Simulation summary

palladium indium silicide (Pd3InSi4) (P21/m)
functional: r2SCAN
unit cell volume (32 atoms): 574.4 Å³